First-principles data

Task: estimate the r2SCAN meta-GGA result for Ga2SSeTe (Cm) (remark: without LO-TO splitting).
Answer: highest phonon wavenumber at q = 0 (without LO–TO splitting) 325 1/cm

Q: What does DFT (PBEsol) give for Zr4AuGaN2 (P-6m2)?
A: The lowest zone-centre optic mode frequency (negative when imaginary) is 61.20 1/cm.

Task: estimate the r2SCAN+rVV10 result for F-43m Li2AgSb(110) on F-43m CdTe(110).
Answer: separation work 0.960 J/m2, shortest interatomic distance across the interface 2.79 Å and interface dipole potential step ΔV 0.115 eV

Q: What does HSE06 + SOC give for holes in Fe2P-type Pt2Ge (P-62m)?
A: The 900 K Seebeck coefficient when doped to 1e+18 carriers per cubic centimeter is 8 uV/K, the 900 K Seebeck coefficient when doped to 1e+19 carriers per cubic centimeter is 8 uV/K, the 900 K Seebeck coefficient when doped to 1e+20 carriers per cubic centimeter is 8 uV/K and the 900 K Seebeck coefficient when doped to 1e+21 carriers per cubic centimeter is 7 uV/K.

Task: estimate the r2SCAN meta-GGA result for BaSrInSn (Amm2).
Answer: real part of the dielectric function at 633 nm 7.1 and imaginary relative permittivity (2nk) at 633 nm 16

Q: What does r2SCAN+rVV10 give for amorphous Si63La37 oxynitride with 60% N (remark: a learned potential made the glass; this method failed its lab check; its conductivities tend to be low)?
A: The Allen-Feldman thermal conductivity at 600 K is 0.891 W/mK.

Task: estimate the DFT (PBEsol) result for NaAlGe (F-43m).
Answer: incompressibility 48 GPa

Q: What does r2SCAN + SOC give for FeRhPt3 (Cmcm)?
A: The magnetocrystalline anisotropy coefficient is 4.43 MJ/m³, the E_MAE is 2.0 meV per magnetic atom, the anisotropy field is 13 T, the dimensionless magnetic hardness (κ) is 2.73, the BH_max limit is 149 kJ/m³ and the net spin magnetization is 0.86 T.

Task: estimate the r2SCAN+rVV10 result for Cs3AcSb2Te6 (C2/m).
Answer: E_above_hull 31 meV per atom, cohesive energy Ec 3.22 eV per atom, ρ_calc 5.49 g cm⁻³ and energy of formation including the spin-orbit interaction -0.982 eV per atom

Q: What does r2SCAN+U give for Li2VOF4 (Cc)?
A: The energy separation between the spin-up and spin-down valence band maxima is 2.27 eV and the opposite-spin conduction band edge above the CBM is 0.80 eV.

Task: estimate the HSE06 hybrid DFT result for CaMg2Au2 (I4/mmm).
Answer: lowest zone-centre optic mode frequency (negative when imaginary) 64.79 1/cm

Task: estimate the r2SCAN+U+rVV10 result for TlVI3 (C2/c).
Answer: NN V–I separation 2.83 Å and NN Tl–I separation 3.47 Å

Task: estimate the r2SCAN meta-GGA result for V7Cr (I4/mmm).
Answer: absorption cross section per unit volume of a small sphere in water from 400 to 700 nm 10 μm²/μm³ and absorption cross section per unit volume of a small sphere in water from 700 to 1350 nm 5.9 μm²/μm³

Task: estimate the DFT-LDA result for L12 Ni3Al.
Answer: a-axis length 3.480 Å
As measured, it has a = 3.589 Å (L1_2, 298 K).

Q: What does HSE06 + SOC give for holes in LiCa2SiN3 (P2_1/c)?
A: The (PF/τ)_max (300 K) is 16 ×10¹⁰ W/(m K² s), the (PF/τ)_max (600 K) is 17 ×10¹⁰ W/(m K² s) and the (PF/τ)_max (900 K) is 17 ×10¹⁰ W/(m K² s).

Task: estimate the r2SCAN meta-GGA result for LaScN2 (R-3m).
Answer: calculated direct band gap 0.62 eV

Task: estimate the r2SCAN meta-GGA result for GdRuSi (P4/nmm).
Answer: average partial charge on gadolinium by Bader partitioning 1.39 e, average partial charge on ruthenium by Bader partitioning -1.05 e and average partial charge on silicon by Bader partitioning -0.34 e

Q: What does r2SCAN+rVV10 give for Hg2ZnIn6P7S2 (Imm2)?
A: The volume is 24.7 A^3/atom.

Task: estimate the r2SCAN meta-GGA result for Ni15AlSb4 (P4/mmm).
Answer: NN Ni–Al separation 2.50 Å, minimum Ni–Ni interatomic distance 2.50 Å and NN Ni–Sb separation 2.58 Å

Q: What does r2SCAN+D3 give for CeTe3 (Cmcm)?
A: The spin moment per Ce atom is 0.94 μB.

Q: What does r2SCAN+rVV10 give for the (11-20) face of Cs3Tl2Cl9 (R-3c) (2 Cl termination above 2 Cs)?
A: The outward displacement of the outermost Cl atoms relative to the slab centre is -0.01 Å.

Task: estimate the r2SCAN meta-GGA result for YPd3Ga2 (P63/mmc).
Answer: imaginary part of the interband dielectric function at 3 eV 7.5 and imaginary part of the interband dielectric function at 5 eV 6.5

Q: What does MACE-MPA-0 (machine-learned potential) give for the (11-20) face of LaAuO (R-3m) (8.1 Å thin film)?
A: The γ_surf is 0.68 J/m2.

Q: What does DFT (PBEsol) give for La4Ru3Cu (Pmm2)?
A: The volume is 22.7 A^3/atom.

Task: estimate the r2SCAN meta-GGA result for RhPTe (P2_13).
Answer: electron DOS effective mass 5.7 m0, effective density of states in the conduction band at 300 K 3.4e+20 cm⁻³, energy separation between the two lowest conduction bands 0.00 eV, effective mass of holes 0.33 m0, valence-band density-of-states effective mass 1.7 m0 and valence band effective density of states Nv at 300 K 5.8e+19 cm⁻³

Task: estimate the PBEsol+DMFT result for a neutral vacant Ir site in Ir2CoAl3 (P4/mmm) (supercell of 24 atoms).
Answer: maximum dynamically screened moment of a d shell in the paramagnetic state 0.312 μB and max. instantaneous d moment 1.356 μB

Task: estimate the r2SCAN meta-GGA result for the (110) surface of rock-salt AgCl (Fm-3m) (ending in AgCl over AgCl, from the bulk band edges).
Answer: E_vac − E_VBM 6.47 eV
As measured, AgCl (Fm-3m) has a surface ionisation energy of 7.55 eV (UPS).

Task: estimate the HSE06 hybrid DFT result for K on Ba's site in BaCuScS3 (Cmcm).
Answer: (-/0) acceptor level above the valence band 0.03 eV and (-/0) acceptor level below the conduction band 1.74 eV

Task: estimate the HSE06 hybrid DFT result for the (0 0 1) face of La2AsSe (I4_1/amd) (6.1 Å thin film) (remark: doubtful: it includes the strain energy of another functional's geometry).
Answer: γ_surf 0.60 J/m2

Task: estimate the r2SCAN + SOC result for holes in zircon-type LuVO4 (remark: The holes are so heavy that they may hop rather than move in bands, which the calculation assumes).
Answer: (PF/τ)_max (300 K) 15 ×10¹⁰ W/(m K² s), (PF/τ)_max (600 K) 24 ×10¹⁰ W/(m K² s) and (PF/τ)_max (900 K) 24 ×10¹⁰ W/(m K² s)

Task: estimate the r2SCAN+U result for SrCoRhO6 (P1).
Answer: average partial charge on strontium by Bader partitioning 1.71 e, average partial charge on cobalt by Bader partitioning 1.70 e, average partial charge on rhodium by Bader partitioning 1.95 e and average partial charge on oxygen by Bader partitioning -0.89 e

Q: What does DFT (PBEsol) give for AgRh5Co6Al4 (Cm)?
A: The ΔHf is -0.32 eV per atom.